Calculated properties

optB88-vdW gives HfSnO4 (P-4m2) a unit cell volume of 70.41 Å³ and a number of formula units Z of 1. HSEsol predicts that CsHoZnTe3 (Cmcm) has a cell volume of 841.4 Å³ and a number of atoms in the cell of 24. r2SCAN gives B6 Co12 Hf1 (R-3m, rhombohedral) a volume of the conventional unit cell (hexagonal axes) of 540.9 Å³ and a number of atoms in the cell of 57. MACE-MPA-0 (machine-learned potential) predicts that Al1 O4 Pt2 (Fd-3m, cubic) has a cell volume V of 681.1 Å³ and a number of atoms in the cell of 56.